{"formula": "rhodium dioxide contact to silicon(111)", "xc": "DFT (r2SCAN)", "interface energy [J m-2]": -6.82}
{"formula": "topaz-type Al2GeO4F2", "case": "Al-on-Ge antisite", "xc": "hybrid DFT (HSE06)", "remark": "further charges may be stable", "(0/−) CTL above the VBM [eV]": 1.23, "(0/−) CTL below the CBM [eV]": 5.23}
{"formula": "orthorhombic NiNbSi", "sg": "#74", "xc": "BEEF-vdW", "electronic DOS in a window of about ±0.2 eV centered on the Fermi energy [states/eV per atom]": 0.705}
{"formula": "SrLaO2(O2)", "sg": "Cm", "xc": "DFT (r2SCAN)", "avg. on-site spring constant k of Sr [N/m]": 121, "avg. on-site spring constant k of La [N/m]": 195, "avg. on-site spring constant k of O [N/m]": 175}